Calculated properties

Calculations on AlInGa2S4Se2 (P1) with DFT-PBEsol (remark: doubtful: it relaxed to a cell whose proportions differ from the given one's by over 8%) yield a hole effective mass (harmonic mean over directions) of 0.897 m_0, a Hill-averaged shear modulus GH of 17.78 GPa, a Hill-averaged Young's modulus of 44.80 GPa, a highest Γ-point phonon frequency of the simulation cell of 422.8 1/cm, a mixing energy relative to InGaS2Se and AlGaS2Se in the Cm structure of -2.094 meV per atom and a ν (Hill average) of 0.260. With MVS, we obtain for CsRhS2 (R3m) a hole effective mass (harmonic mean over directions) of 1.409 m_0. With DFT-r2SCAN, we obtain for GaAl2N2P (#8) a hole effective mass (harmonic mean over directions) of 0.390 m_0. With DFT (LDA), we obtain for tellurium (Te) (#148) (at 1.5 GPa) (remark: doubtful: the gap is so narrow that the bands may be inverted) a hole effective mass (harmonic mean over directions) of 0.152 m_0. Experimentally, Te (P3121) at ambient pressure has a hole mass of 0.19 m_e. With DFT-PBEsol, we obtain for LaAgTiO4 (P4/nmm) (at 12 GPa) a hole effective mass (harmonic mean over directions) of 1.090 m_0. Calculations on BeZnTeS (#8) with DFT-PBEsol yield a hole effective mass (harmonic mean over directions) of 0.311 m_0, a Hill-averaged shear modulus GH of 37.22 GPa, a Hill-averaged Young's modulus of 94.32 GPa, a highest Γ-point phonon frequency of the simulation cell of 536.6 1/cm, a mixing energy relative to BeZnS2 and BeZnTe2 in the Cm structure of 56.39 meV per atom and a ν (Hill average) of 0.267. Calculations on Cs2Be2BrCl5 (#8) with optPBE-vdW (remark: doubtful) yield a hole effective mass (harmonic mean over directions) of 4.123 m_0. Calculations on C3H6N6O5 (#14) with PBEsol+D3(BJ) (remark: doubtful) yield a hole effective mass (harmonic mean over directions) of 7.846 m_0. Calculations on Cu2InAlO4 (copper indium aluminum oxide) (#10) with r2SCAN+D4 yield a hole effective mass (harmonic mean over directions) of 1.181 m_0. With r2SCAN+D4, we obtain for C4I2F6Te (#15) (remark: doubtful) a hole effective mass (harmonic mean over directions) of 7.375 m_0. With r2SCAN+D3(BJ), we obtain for ZrSn2S3Se3 (P3m1) a hole effective mass (harmonic mean over directions) of 0.572 m_0. With r2SCAN+rVV10, we obtain for Sc2Y2GaN5 (R-3m) a hole effective mass (harmonic mean over directions) of 0.560 m_0. With GLLB-SC, we obtain for CaNaAuGeS4 (C2) (-4.5% biaxial strain in the (010) plane) a hole effective mass (harmonic mean over directions) of 0.922 m_0. Calculations on KRbCd2Ir2Cl12 (#5) with DFT (LDA) (remark: doubtful) yield a hole effective mass (harmonic mean over directions) of 2.901 m_0. Calculations on CaY2F8 (calcium yttrium fluoride) (#12) with DFT-r2SCAN (remark: doubtful) yield a hole effective mass (harmonic mean over directions) of 6.054 m_0. With r2SCAN+rVV10, we obtain for HfPoSe4 (#10) a hole effective mass (harmonic mean over directions) of 0.395 m_0.